We ran PBEsol on SnAs2Se2Te2 (I-4m2) and found that its unit cell volume (Z = 2) is 367.0 Å³. We ran r2SCAN on RhNi (P-6m2) and found that its unit cell volume is 25.02 Å³ and its number of formula units Z is 1. When pyrite-type RuSe2 is calculated with r2SCANh, the unit cell volume (Z = 4) is 210.7 Å³. We ran PBEsol on Ag5BrI4 (I4/mmm) and found that its conventional cell volume is 521.7 Å³ and its number of formula units Z is 2. We ran PBEsol on beta-cristobalite-type GeO2 (I-42d) and found that its cell volume is 193.4 Å³ and its number of atoms in the cell is 12. We ran r2SCAN on TiNb3 (P4/mmm) and found that its unit cell volume (4 atoms) is 71.06 Å³ and its volume per atom is 17.76 Å³. When B4 MgSe is calculated with r2SCAN, the cell volume (4 atoms) is 105.2 Å³. When RbCrCl3 (C2/c) is calculated with MACE-MPA-0 (machine-learned potential) (remark: not the ground state), the volume of the unit cell (Z = 8) is 1157 Å³. We ran r2SCAN on Ba3O4 (C2/m) and found that its cell volume V is 273.1 Å³ and its number of formula units Z is 2. When ordered Al0.75Ga0.25P (P-43m) is calculated with PET-MAD-S 1.6 (machine-learned potential), the unit cell volume (8 atoms) is 163.6 Å³ and the volume per atom is 20.46 Å³. When Cu3Ag2 (I4/mmm) is calculated with r2SCAN, the volume of the conventional unit cell is 138.5 Å³ and the number of formula units Z is 2. When SnAg4Pt (C2/m) is calculated with r2SCAN, the unit cell volume is 212.4 Å³ and the number of formula units Z is 2. We ran PBE on SnPb2Cs4GeI12 (Pm) and found that its unit cell volume is 954.5 Å³ and its number of formula units Z is 1. We ran r2SCANh on K2TiSi3O9 (P63/m) and found that its unit cell volume is 393.0 Å³, its number of formula units Z is 2 and its volume per atom is 13.10 Å³. When Au3NbTe3Se (R3m) is calculated with r2SCAN+rVV10, the unit cell volume (hexagonal axes) is 632.4 Å³ and the number of formula units Z is 3. We ran r2SCAN on HgInNaGd (P4/nmm) and found that its conventional cell volume (Z = 2) is 202.4 Å³. We ran LDA on Ag2ZnSiS4 (Pc) and found that its volume of the unit cell (16 atoms) is 317.6 Å³. We ran r2SCAN on Al2SbAs (P4/mmm) and found that its conventional cell volume is 83.97 Å³, its number of formula units Z is 1 and its volume per atom is 20.99 Å³. We ran PET-OMat-S (machine-learned potential) on MoIrK2O6 (P4/mmm) and found that its volume of the unit cell (10 atoms) is 124.2 Å³ and its volume per atom is 12.42 Å³. We ran r2SCAN on 1:2 ordered perovskite Ta2MgBa3O9 and found that its cell volume is 205.5 Å³, its number of atoms in the cell is 15 and its volume per atom is 13.70 Å³. When ordered Mo0.75W0.25Te2 (Imm2) is calculated with r2SCAN+rVV10, the unit-cell volume is 619.1 Å³ and the number of atoms in the cell is 24. When CuAu-ordered GaP0.5As0.5 is calculated with PBE, the unit cell volume (4 atoms) is 88.95 Å³. When Sn2GeSi (C2/m) is calculated with PBEsol, the unit cell volume is 444.0 Å³, the number of atoms in the cell is 16 and the volume per atom is 27.75 Å³. When Sn2In4Au3 (P-3m1) is calculated with PET-OMat-S (machine-learned potential), the cell volume V is 227.0 Å³ and the number of atoms in the cell is 9. We ran CHGNet 0.3.0 (machine-learned potential) on Ga2O3 (R-3) and found that its volume of the conventional unit cell (hexagonal axes) is 318.1 Å³, its number of atoms in the cell is 30 and its volume per atom is 10.60 Å³. When AlLiB2O5 (C2/c) is calculated with r2SCAN, the cell volume V is 805.7 Å³, the number of atoms in the cell is 72 and the volume per atom is 11.19 Å³. When PdCd7Cu16Si8Te8S24 (Cm) is calculated with HSE06, the conventional cell volume is 2725 Å³ and the number of formula units Z is 2. When vacancy-ordered double perovskite Cs2GeCl6 is calculated with PBE, the conventional cell volume is 1185 Å³ and the number of atoms in the cell is 36. When Ti2Te2P (R-3m) is calculated with PBE+D3(BJ), the unit cell volume (hexagonal axes) is 309.9 Å³ and the number of formula units Z is 3. We ran SevenNet-l3i5 (machine-learned potential) on TaSr2N3 (C2/c) and found that its conventional cell volume (Z = 8) is 872.7 Å³ and its volume per atom is 18.18 Å³. When ordered Ca0.5Sr0.5HfO3 (Amm2) is calculated with r2SCAN, the volume of the unit cell is 278.2 Å³, the number of atoms in the cell is 20 and the volume per atom is 13.91 Å³. We ran PET-OMat-S (machine-learned potential) on GeSb2Te4 (I-4m2) and found that its unit cell volume is 454.3 Å³ and its number of formula units Z is 2.